r2SCAN meta-GGA run on Ca₃Rh(CN)₃ (No. 176) finished: highest phonon frequency ω_max = 1814 cm⁻¹, DOS-weighted average phonon frequency ωav = 434 cm⁻¹, Debye temperature ΘD based on the mean phonon frequency ⟨ω⟩ = 833 K, largest phonon DOS gap = 1108 cm⁻¹, zero-point vibrational energy = 80.7 meV per atom, cV(298 K) = 0.618 J/(g K)
r2SCAN meta-GGA run on Cs3(B12H12)I (R-3m) finished: highest phonon frequency ω_max = 2581 cm⁻¹, DOS-weighted average phonon frequency ωav = 898 cm⁻¹, Debye temperature ΘD based on the mean phonon frequency ⟨ω⟩ = 1722 K, largest phonon DOS gap = 1428 cm⁻¹, zero-point vibrational energy = 167.0 meV per atom, cV(298 K) = 0.448 J/(g K)
r2SCAN meta-GGA run on Ba₆O₅F (No. 12) (remark: may be too low, without LO-TO splitting) finished: highest phonon frequency ω_max = 333 cm⁻¹
r2SCAN meta-GGA run on SrCaMo₂O₈ (No. 119) finished: highest phonon frequency ω_max = 953 cm⁻¹, DOS-weighted average phonon frequency ωav = 357 cm⁻¹, Debye temperature ΘD based on the mean phonon frequency ⟨ω⟩ = 684 K, largest phonon DOS gap = 406 cm⁻¹, zero-point vibrational energy = 66.3 meV per atom, cV(298 K) = 0.511 J/(g K)